compound, space group, case, functional, result
InCaSe2, P4/mmm, -, PET-OMAD-S (machine-learned potential), lowest Γ-point phonon frequency excluding acoustic modes (imaginary reported as negative) 46.00 cm-1
Li2SiSe3, Imm2, -, r2SCAN, lowest Γ-point phonon frequency excluding acoustic modes (imaginary reported as negative) 56.36 cm-1
rock-salt gallium telluride, -, +2.25% biaxial strain parallel to (001), PBEsol, lowest Γ-point phonon frequency excluding acoustic modes (imaginary reported as negative) 53.75 cm-1
AuAsTe, Cm, -, r²SCAN+D3(BJ), lowest Γ-point phonon frequency excluding acoustic modes (imaginary reported as negative) 51.53 cm-1
CuNiAs2, P-3m1, -, LDA, lowest Γ-point phonon frequency excluding acoustic modes (imaginary reported as negative) 112.1 cm-1
BiTeS2, C2, -, r²SCAN+D3(BJ), lowest Γ-point phonon frequency excluding acoustic modes (imaginary reported as negative) 31.70 cm-1
Al4GaAs5, Cm, -, GFN1-xTB (tight binding), lowest Γ-point phonon frequency excluding acoustic modes (imaginary reported as negative) 54.73 cm-1
Zr2Ca2N5, P4/mmm, -, MACE-MPA-0 (machine-learned potential), lowest Γ-point phonon frequency excluding acoustic modes (imaginary reported as negative) 98.96 cm-1
Ga3NAs2, I-4m2, -, PET-OMat-S+D3(BJ) (machine-learned potential), lowest Γ-point phonon frequency excluding acoustic modes (imaginary reported as negative) 64.54 cm-1
Si5C3Ge2, I-4m2, -, HSE06, lowest Γ-point phonon frequency excluding acoustic modes (imaginary reported as negative) 81.59 cm-1
Ti2Cr, Cmcm, +1.2% uniaxial strain along [010], PBEsol, lowest Γ-point phonon frequency excluding acoustic modes (imaginary reported as negative) 116.1 cm-1
AuK3CsCl3, Pm-3m, +1.5% biaxial strain parallel to (111), r2SCAN, lowest Γ-point phonon frequency excluding acoustic modes (imaginary reported as negative) 21.47 cm-1; ε∞ (isotropic average) 2.563; directionally averaged long-wavelength refractive index 1.601; linear birefringence (e-ray index minus o-ray index) -0.003